At the r2SCAN level, a neutral S vacancy in CuScS2 (space group C2/m) shows a M_tot(with vacancy) − M_tot(pristine) of 0.00 μ_B.
At the r²SCAN+U level, CUBICON-type Na3VP3O9N shows a n(N 2p) per atom summed over filled states of 4.4 and an occupied N 2p band centre relative to the VBM of -5.66 eV.